DFT results

Within r2SCAN meta-GGA, La2ZnSi3 in Fmmm, #69 is found to have a bulk modulus of 88 GPa.
Within r2SCAN meta-GGA, TiMoRh6 in P4/mmm, #123 is found to have a bulk modulus of 275 GPa.
HoPt in Pnma, #62 was studied in r2SCAN meta-GGA, where its bulk modulus equals 116 GPa.
Within DFT (PBEsol), K2CsOBr in P4/mmm, #123 is found to have a bulk modulus of 20 GPa.
Ni8Si in I4/mmm was studied in r2SCAN meta-GGA, where its bulk modulus equals 224 GPa.
Within LDA, Reuss's bound, as under hydrostatic pressure, PbFeO(BO3) in Pnma, #62 is found to have a bulk modulus of 119 GPa.
Within r2SCAN meta-GGA, alpha-zinc phosphate in C2/c, #15 is found to have a bulk modulus of 38 GPa.
Within DFT (PBEsol), Ta5Nb3Pt2 in Amm2 is found to have a bulk modulus of 215 GPa.